First-principles data

Compound; Symmetry; Method; Remark; Formation energy referenced to the I-42m phases of CGe2Si5 and CGe2Pb5 [meV per atom]
CGe2Pb2Si3; C2, No. 5; TPSS; doubtful: it includes the strain energy of another functional's geometry; 82.28